| Formula | Symmetry | System | Method | Remark | Result |
|---|---|---|---|---|---|
| intermetallic Mn24Fe5 | Fmm2 | - | r2SCAN | - | shear modulus G 44.5 GPa; Young modulus 111 GPa; ν 0.24; ρ 6.69 g/cm³; bulk modulus of elasticity 71.2 GPa; universal anisotropic index 1.0 |
| Ag3As2InO8 | C2/m | vacant O site (Va_O), site 4i at 0.24 0 0.1, in equilibrium with the phases into which the crystal would decompose | r2SCAN with HSE06 band edges | further charges may be stable; The perfect crystal gains by a distortion that a defect or a carrier set off in another calculation, so it is probably unstable at 0 K, and these numbers are for the undistorted form | defect formation energy of the 0 charge state for EF at the valence band edge 0.73 eV |
| Pm-3m YbPd(111) on P-3m1 Ge2Sb2Te5(0001) | - | - | r2SCAN+rVV10 | this method failed a lab check: work of separation | work of separation W_sep 1.66 J m⁻² |
| HgCdI2 | R3m | - | r2SCAN+rVV10 | - | in-plane (ab) hole effective mass 2.2 mₑ; mh* (∥ c) 0.78 mₑ |
| CuScSeTe | R3m | -3% uniaxial strain along [11-20] | B3PW91 | - | theoretical Eg (direct) 1.800 eV |
| B2BaS4 | Cc | - | r2SCAN | - | elastic stiffness constant C44 23.6 GPa; elastic stiffness constant C55 22.6 GPa; elastic stiffness constant C66 17.9 GPa; elastic stiffness constant C15 -10.9 GPa; elastic stiffness constant C25 -3.4 GPa; elastic stiffness constant C35 -28.3 GPa |
| post-perovskite MgGeO3 | Cmcm | Ru substituting for Ge, 1 in 6 | PBEsol+U+SOC | doubtful: differences from other cells or methods may come from unequal k-meshes, smearings or other settings | largest atomic spin magnetic moment 1.331 Bohr magnetons |
| cesium thallium mercury telluride (CsTlHgTe2) | P2/c | - | r2SCAN+rVV10 | - | formation energy from the elements -0.58 eV atom⁻¹ |
| CuBSeS | Cc | Se vacancy | HSE06 | - | ε(2+/0) − Ev 0.50 eV; Ec − ε(2+/0) 1.87 eV; ε(0/-) − Ev 1.00 eV; Ec − ε(0/-) 1.37 eV; ε(-/2-) − Ev 1.75 eV; Ec − ε(-/2-) 0.63 eV |
| intermetallic Ti3Ru2In3 | P-62m | - | SevenNet-0 (machine-learned potential) | - | formation energy from the elements -0.39 eV atom⁻¹ |
| amorphous H48Si30N22 (2.353 g/cc) | - | - | r2SCAN+rVV10 | a learned potential made the glass; the glass is under strong stress | vibrational specific heat (harmonic, T = 500 K) 1.31 J g⁻¹ K⁻¹; vibrational specific heat (harmonic, T = 600 K) 1.45 J g⁻¹ K⁻¹ |
| rubidium tantalate | R3m | - | DD-RSH-CAM with spin-orbit coupling | - | theoretical band gap 4.79 eV |
| HfRh3Al2 | P4/mmm | - | r2SCAN | - | Bader partial charge averaged over Hf sites 1.57 e; Bader partial charge averaged over Rh sites -1.87 e; Bader partial charge averaged over Al sites 2.02 e |
| GaAs0.125P0.4375Sb0.4375–CdS heterointerface, pseudomorphic on InP(110) | - | - | HSE06 + SOC | - | valence band offset ΔEv (positive if lower in CdS) 1.689 eV; theoretical energy gap of GaAs0.125P0.4375Sb0.4375 0.840 eV; theoretical energy gap of CdS 2.087 eV |
| sodium silver cadmium bromide (Na2Ag2CdBr6) | C2/m | - | r2SCAN+rVV10 shifted to the HSE06 gap | - | refractive index at 589 nm for light polarized at 24° to a 2.00; refractive index at 44° from [001] at a wavelength of 589 nm 2.03; index of refraction for b-polarized light (589 nm) 2.03 |
| intermetallic TaNb2Cr2Mo | Cmmm | -1.2% biaxial strain in the (010) plane | PBEsol | - | lowest Γ-point phonon frequency excluding acoustic modes (imaginary reported as negative) 74.37 1/cm |